Calculated properties

[r²SCAN+rVV10] amorphous Se-Sb-Ge (34 at.% Sb and 11 at.% Ge, balance Se) (remark: a learned potential made the glass): density = 4.983 g cm⁻³, Young's modulus = 18.841 GPa, mean number of nearest neighbours = 2.633, average bond distance = 2.593 Å, energy of formation = -0.154 eV per atom
[GGA-PBEsol] Ti5TaSb2 (space group P-4m2), +2% uniaxial strain along [001], other dimensions held: E(ε) − E(0) = 4.595 meV per atom, axial stress under uniaxial loading (tensile positive) = 4.443 GPa
[r²SCAN with HSE06 band edges] ordered Ga₀.₅Al₀.₅P (space group R3m, rhombohedral), Cr(Ga): charge-state transition level (0/+) referenced to the VBM = 0.60 eV, charge-state transition level (0/+) under the CBM = 1.66 eV, charge-state transition level (−/0) referenced to the VBM = 1.42 eV, charge-state transition level (−/0) under the CBM = 0.85 eV, charge-state transition level (2−/−) referenced to the VBM = 2.16 eV, charge-state transition level (2−/−) under the CBM = 0.10 eV
[r²SCAN with HSE06 band edges] Nb3Ge on O-terminated diamond(001) (remark: this method failed its lab check): n-type Schottky barrier = 3.21 eV, p-type Schottky barrier = 2.09 eV
[HSE06] Cl9 Cs3 Tl2 (space group R3̄c, rhombohedral), (112̄0) slab, terminated by 2 Cl over 2 Cs, from the bulk band edges: E_vac − E_VBM = 7.2 eV
[r²SCAN+rVV10 with HSE06 band edges] In2TeSe2 (space group I41md), interstitial Se, in the growth that favours it most (remark: further charges may be stable): formation energy (charge 0, Fermi level at VBM) = 0.66 eV, formation energy (charge -2, Fermi level at VBM) = 4.58 eV
[HSE06+BSE] Xe (space group P6₃/mmc, hexagonal): binding energy of the first direct exciton = 1.522 eV, E_X (lowest bright state) = 5.861 eV, real part of the complex refractive index at 589 nm with excitonic effects = 1.587; vs observed: Xe (fcc, Fm-3m): exciton binding energy 1.02 eV (Wannier series Rydberg, fitted for n >= 2); Xe (solid, Fm-3m): refractive index 1.49 (at 488 nm, 60 K)
[r²SCAN] Ca6 O8 Zr1 (space group Fm3̄m, cubic), calculated at 600 K: phonon frequency at which cumulative κ_lat reaches 50% of the total = 76 cm⁻¹, phonon frequency at which cumulative κ_lat reaches 90% of the total = 211 cm⁻¹
[GGA-PBEsol] Cl2 F4 In1 Tl1 (space group C2/m, monoclinic): calculated direct band gap = 1.222 eV
[r²SCAN + SOC] CaAu2GeSe4 (space group I222) (remark: The undoped crystal's own electrons and holes change the coefficient by 10 μV/K or more up to 10¹⁸ per cm³ at 900 K, and the second set's often at heavier doping and lower temperature too. Those values hang on the gap, and on giving electrons and holes the same relaxation time. r2SCAN usually makes a gap too narrow. HSE06 gives these bands a gap of 1.52 eV): undoped thermopower S at 600 K with relaxation time inversely proportional to the DOS = -162 uV/K, undoped thermopower S at 900 K with relaxation time inversely proportional to the DOS = -61 uV/K
[r²SCAN+rVV10] As2 Pb1 Sn2 (space group R3̄m, rhombohedral): real permittivity ε′ at 633 nm = -16, optical dielectric constant (imaginary part, 633 nm) = 59
[HSE06] rutile GeO2 (space group P42/mnm), Ga on Ge's site next to N on O's site: net spin moment at charge -1 = 1 μ_B, net spin moment at charge -2 = 0 μ_B
[r²SCAN] Hf1 Pd5 Zn4 (space group P4/mmm, tetragonal): V_zz at the Hf nucleus = -9.72 ×10²¹ V/m², asymmetry parameter of the electric field gradient at Hf = 0.00, magnitude of the Hf quadrupole coupling constant = 792 MHz, highest Hf NQR frequency = 170 MHz
[r²SCAN+rVV10] PaOI2 (space group R3m): V_zz at the O nucleus = -2.09 ×10²¹ V/m², asymmetry parameter of the electric field gradient at O = 0.00, magnitude of the O quadrupole coupling constant = 1.30 MHz, highest O NQR frequency = 0.389 MHz
[r²SCAN] N4 Si1 Sn1 Zn2 (space group I4̄, tetragonal): ordinary index of refraction n_o (E ⊥ c) = 2.383, n_c = 2.390
[r²SCAN] LaCuZn4 (space group P-6m2): real permittivity ε′ at 633 nm = -1.4, optical dielectric constant (imaginary part, 633 nm) = 22